Simulation summary

B6Nb2TaTi2 (Cmmm); r²SCAN; shear modulus of elasticity: 222 GPa; Young modulus: 520 GPa; Poisson coefficient: 0.17; mass density: 7.64 g/cm³; bulk modulus (K): 264 GPa; A^U: 0.09